With HSE06, we obtain for hexagonal AuCr2HS4 (P-6m2) a calculated band-gap energy of 2.22 eV.